Measurements on VPt3 (phase not stated) find an ordered moment of 1 μB (for V, 1.7 K, atomically ordered). Within HSEsol, D022 VPt$_{3}$ is found to have a spin moment of V of 1.66 μB and a spin moment of Pt of 0.25 μB.